- LaO₃Tm (space group Pnma), missing La atom (VLa), optimal growth conditions for forming the defect: r2SCAN with HSE06 band edges formation energy ΔEf with the Fermi level at the center of the bandgap -0.89 eV
- EuNb6Cl18 (space group R-3): r2SCAN+rVV10 nearest-neighbour Nb–Cl distance 2.43 Å, nearest-neighbour Eu–Cl distance 2.78 Å
- CuO₂Pt (space group Pmna): r2SCAN+U ⟨μ_spin(Cu)⟩ including induced moments 1 Bohr magnetons
- NiSnTi (space group Pnma): DFT-r2SCAN Ni quadrupolar coupling constant CQ (absolute value) 7.36 MHz, frequency of the uppermost Ni NQR line 3.87 MHz, principal component of the electric field gradient at the tin site -3.95 ×10²¹ V/m², (Vxx − Vyy)/Vzz at the Sn site 0.78
- Te2Se (space group R3m), holes: HSE06 + spin-orbit coupling 600 K Seebeck coefficient when doped to 1e+18 carriers per cubic centimeter 273 μV/K, 600 K Seebeck coefficient when doped to 1e+19 carriers per cubic centimeter 505 μV/K, 600 K Seebeck coefficient when doped to 1e+20 carriers per cubic centimeter 324 μV/K, 600 K Seebeck coefficient when doped to 1e+21 carriers per cubic centimeter 149 μV/K
- BNa₃O₃ (space group P6₃/m): DFT-r2SCAN calculated direct gap Eg^dir 3.30 eV
- AlO₂Pt (space group P6₃/mmc): DFT-r2SCAN density of states at the Fermi energy 0.12 per eV per atom
- Cl₆Cu₂Te (space group R3̄): r2SCAN+rVV10 average Bader volume per Cu atom 15.3 Å3, average Bader volume per Te atom 18.1 Å3, average Bader volume per Cl atom 27.1 Å3
- CrCsTe₃Zn (space group P2₁/m): r2SCAN + spin-orbit coupling spin part of the magnetisation 0.18 T
- Ruddlesden-Popper Ba2ZrO4 (space group I4/mmm): DFT-r2SCAN mean onsite force constant of the barium atoms 98 N/m, mean onsite force constant of the zirconium atoms 347 N/m, mean onsite force constant of the oxygen atoms 133 N/m
- Bi₂OS₂ (space group P4/nmm), substitutional Sn impurity at the Bi site (SnBi), Wyckoff position 2c at (0.25, 0.25, 0.63): r2SCAN+rVV10 with HSE06 band edges acceptor level (0/-) above Ev 0.64 eV, acceptor level (0/-) below Ec 0.64 eV
- FeTiV₂ (space group Immm): DFT-r2SCAN reflectivity at 450 nm 61 %, reflectivity at 550 nm 64 %, reflectivity at 633 nm 63 %, reflectivity at 650 nm 63 %